crystal, symmetry, functional, unit cell volume [Å³], number of atoms in the cell
Hf1 Ir1, Pmma, hybrid DFT (HSE06), 69.95, 4